Computed values

Calculations on ordered In0.25Ga0.75Sb0.5As0.5 in R3m with GGA-PBEsol yield a cell volume (hexagonal axes) of 647.8 Å³ and a number of atoms in the cell of 24.
With r²SCAN+SOC, we obtain for Ag3PtCu2Al2 in Fmmm a volume of the unit cell (Z = 4) of 470.9 Å³.